First-principles data

Rb3LuCl6 (R-3, No. 148) / PBE / conventional cell volume (hexagonal axes, 60 atoms) 2287 Å³
LaSc2Al3N6 (P3m1, No. 156) / LDA / conventional cell volume 124.0 Å³ / number of formula units Z 1
LaScCu2O4 (P-3m1, No. 164) / mBEEF / unit cell volume 126.0 Å³ / number of atoms in the cell 8
InGaSe2 (P3m1) / vdW-DF3-opt1 / volume of the unit cell 211.5 Å³ / number of formula units Z 2
MgSiP2 (P3m1, No. 156) / AM05 / unit-cell volume 86.44 Å³ / number of formula units Z 1
W3IrPt2 (P-6m2, No. 187) / r2SCAN / unit cell volume (6 atoms) 91.38 Å³
In2Te5 (I4/m) / r2SCAN / cell volume V (Z = 2) 505.6 Å³
Sn2GeSi (R3m, No. 160) / PBE / volume of the unit cell (hexagonal axes) 345.7 Å³ / number of atoms in the cell 12
NbWMo2 (Fm-3m) / PBE / cell volume (Z = 4) 262.6 Å³ / volume per atom 16.41 Å³
InAl3O6 (R3) / MACE-MPA-0 (machine-learned potential) / volume of the conventional unit cell (hexagonal axes, 30 atoms) 291.0 Å³ / volume per atom 9.701 Å³
Mg3AgAu12 (P4/mmm, No. 123) / r2SCAN / unit cell volume (Z = 1) 277.1 Å³
BaAl4O7 (P-31c, No. 163) / r²SCAN+rVV10 / unit cell volume 276.0 Å³ / number of atoms in the cell 24